First-principles data

L12 CrPt3 [Pm-3m] by DFT (r2SCAN) => total spin moment per formula unit 2.90 μB
Cs2AuMnBr6 [I4/mmm, #139] by DFT (PBEsol) => total spin moment per formula unit 4.0 μB
Mg2CrTa2O8 [P-1] by r2SCAN+U => total spin moment per formula unit 0.00 μB
BaZrN2 [P4/nmm, #129] by optB86b-vdW => total spin moment per formula unit 0.00 μB
NiCr2TiO6 [R3] by DFT (PBEsol) => total spin moment per formula unit 4.0 μB
YAlSe3 [Pnma, #62] by DFT (r2SCAN) => total spin moment per formula unit 0.00 μB
LaCr2Si2 [I4/mmm, #139] by BEEF-vdW => total spin moment per formula unit 0.00 μB
β-K2SO4-type barium orthosilicate by r2SCANh => total spin moment per formula unit 0.00 μB
Cu3FeSc2Rh2O9 [P-6m2, #187] by r2SCAN+U (remark: the magnetic order is undecided) => total spin moment per formula unit 0.00 μB
Na2NpSnO6 [P2_1/c, #14] by DFT (r2SCAN) => total spin moment per formula unit 0.00 μB
V2Ti2O7 [Ima2, #46] by DFT (r2SCAN) (remark: another spin order may be lower) => total spin moment per formula unit 4.00 μB
Pt4Pd6LiNi [I4/mmm, #139] by DFT-LDA (remark: another spin order may be lower) => total spin moment per formula unit 1.38 μB
Cs2NiO2 [I4/mmm] by r2SCAN+rVV10 => total spin moment per formula unit 0.00 μB
MgHg8Cd7O16 [C2/m, #12] by hybrid DFT (HSE06) => total spin moment per formula unit 0.00 μB
BaMo2O4 [I41/amd] by hybrid DFT (HSE06) => total spin moment per formula unit 0.00 μB
Sc2ZrZn3 [P4/mmm] by DFT (r2SCAN) => total spin moment per formula unit 0.55 μB